Calculations on Mo2As3 (space group P2_1/m, no. 11) with r2SCAN meta-GGA yield a lattice parameter a of 6.349 Å, a unit-cell parameter b of 3.299 Å, a lattice parameter c of 9.038 Å, a theoretical density of 7.643 g/cm3, an average nearest-neighbor distance ⟨d_NN⟩ of 2.526 Å and a β angle of the conventional unit cell of 107.0 °.